First-principles data

NiCoSrGe2 (space group #119) was studied in DFT (r2SCAN), where its EFG tensor eigenvalue Vzz for Ge equals 9.99 ×10²¹ V/m², its EFG asymmetry (Ge) equals 0.11, its abs(CQ) for Ge equals 47.3 MHz and its highest Ge NQR frequency equals 7.88 MHz.